## Ti6TaBi (space group Amm2, No. 38)
r²SCAN results
ρ × λ (worst axis): 52.0 ×10⁻¹⁶ Ω m²

## NiAl8 (space group I4/mmm, No. 139)
r²SCAN results
reflection dip wavelength λ_dip: 450 nm
reflectance at the dip minimum: 75 %

## Hf3Zr3NbN8 (space group R-3m, No. 166)
r²SCAN results
unscreened Drude plasma energy: 4.78 eV
lowest bare plasma energy over all polarisations: 4.68 eV
lowest plasmon energy ħω_pl: 2.39 eV
spectral width of the transmission window above the plasmon: 0.01 eV
−ε′/ε″ (633 nm): 3.1
percentage of solar radiation absorbed by an opaque slab: 32 %

## La5Ge3S (space group P63/mcm, No. 193)
r²SCAN results
Ge 4p PDOS per atom integrated over occupied states: 3.0
occupied Ge 4p band centre relative to EF: -1.53 eV
S 3p PDOS per atom integrated over occupied states: 4.4
occupied S 3p band centre relative to EF: -4.36 eV

## strontiofluorite (strontium fluoride)
RPBE results
remark: without LO-TO splitting
highest Γ-point phonon frequency: 254 cm-1
measured: highest zone-centre phonon = 383 cm⁻¹ (fluorite, 300 K)

## tetragonal Ba2OTe(001) on orthorhombic Ca2GeO4(100)
r2SCAN+rVV10 with HSE06 band edges results
valence band offset (Ba2OTe relative to Ca2GeO4): 2.49 eV
conduction band offset (Ba2OTe relative to Ca2GeO4): -0.55 eV

## Sn7GeO16 (space group Immm, No. 71)
r²SCAN results
bulk elastic modulus: 210 GPa

## La2MgRhO6 (space group P-1)
r²SCAN results
remark: has imaginary modes; may be too low, without LO-TO splitting
highest lattice vibrational frequency: 699 cm-1

## Ba2Au6GaSi2 (space group R-3m, No. 166)
r²SCAN results
Ba 5p PDOS per atom integrated over occupied states: 6.0
occupied Ba 5p band centre relative to EF: -14.36 eV
Au 5d PDOS per atom integrated over occupied states: 9.7
occupied Au 5d band centre relative to EF: -4.98 eV
Ga 4s PDOS per atom integrated over occupied states: 1.5
occupied Ga 4s band centre relative to EF: -6.71 eV

## AlTe (space group C2/m)
r2SCAN+rVV10 shifted to the HSE06 gap results
computed absorption onset energy minus bandgap: 0.79 eV
lowest photon energy with direct absorption coefficient α_dir ≥ 10 μm⁻¹: 3.19 eV
direct absorption coefficient at 589 nm: 0.59 per μm
limiting efficiency of a 0.5-micrometre-thick solar cell based on the direct absorption spectrum: 11.3 %

## Ti3Rh6Al (space group P21/m, No. 11)
r²SCAN results
Ti 3d PDOS per atom integrated over occupied states: 2.7
occupied Ti 3d band centre relative to EF: -2.67 eV
Rh 4d PDOS per atom integrated over occupied states: 8.3
occupied Rh 4d band centre relative to EF: -3.03 eV
Al 3p PDOS per atom integrated over occupied states: 2.2
occupied Al 3p band centre relative to EF: -3.88 eV

## Cu2PuI8 (space group C2/m, No. 12)
r2SCAN+U+rVV10 results
Cu-site Vzz: 3.13 ×10²¹ V/m²
EFG asymmetry (Cu): 0.86
magnitude of e²qQ/h at the Cu site: 16.6 MHz
frequency of the uppermost Cu NQR line: 9.29 MHz

## Cu3Mg8SbO12 (space group P-31m, No. 162)
the study of doping limits (r2SCAN, against HSE06's band edges) results
p-type Fermi level limit above Ev: -0.43 eV
n-type doping limit below the CBM: 0.39 eV

## Nb14RhIr (space group Cmmm, No. 65)
r²SCAN results
σ_abs/V for a small spherical nanoparticle in water at λ = 400–700 nm: 12 μm²/μm³
σ_abs/V for a small spherical nanoparticle in water at λ = 700–1350 nm: 3.0 μm²/μm³

## CuHgO2(010) slab (space group C2/m, No. 12), 4.5-Å-thick slab
PBEsol results
γ_surf: 1.29 J m-2

## SrGaSbO (space group P63mc, No. 186)
r²SCAN results
remark: signs depend on the cell's orientation
SHG coefficient d31: -6.47 pm/V
SHG coefficient d33: -5.57 pm/V

## SrMgZrPt2 (space group I-4m2, No. 119)
PBEsol results
bulk resistivity × MFP, basal plane: 16.53 10⁻¹⁶ Ω m²
ρλ product along [001]: 19.27 10⁻¹⁶ Ω m²
Poisson's ratio from the Hill-averaged bulk and shear moduli: 0.369
isotropic aggregate VP: 3.783 km/s
polycrystalline shear wave velocity: 1.722 km/s
Debye temperature from elastic constants: 205.8 K

## MnAu4 (space group I4/m)
HSE06 results
atomic volume: 17.3 Å³/atom

## HfZr2O (space group Cmmm, No. 65)
r²SCAN results
electron-phonon resistivity at 300 K: 24.0 uOhm cm

## BaCa2SbAs (space group P4mm, No. 99)
r2SCAN+rVV10 results
elastic constant C11: 55.2 GPa
elastic constant C12: 11.9 GPa
elastic constant C13: 22.4 GPa
elastic constant C33: 31.1 GPa
elastic constant C44: 4.8 GPa
elastic constant C66: 19.8 GPa

## MgRhCu2 (space group I-4m2)
LDA results
electronic DOS in a window of about ±0.2 eV centered on the Fermi energy: 0.477 states/eV per atom
mean carrier speed at the Fermi energy: 4.954 10⁵ m/s

## ScSn2NbO6 (space group Amm2, No. 38)
r²SCAN results
remark: without LO-TO splitting
highest Γ-point phonon frequency: 743 cm-1

## LaB3O6 (lanthanum metaborate) (space group P21/c, No. 14)
HSE06 results
computed band gap: 6.93 eV

## Ca2CdBiP (space group Cmc21, No. 36)
r2SCAN+rVV10 results
ΔE_hull: 12 meV atom⁻¹
crystal binding energy relative to isolated atoms: 3.31 eV/atom
ρ_calc: 5.30 g/cc
ΔEf with SOC: -0.928 eV/atom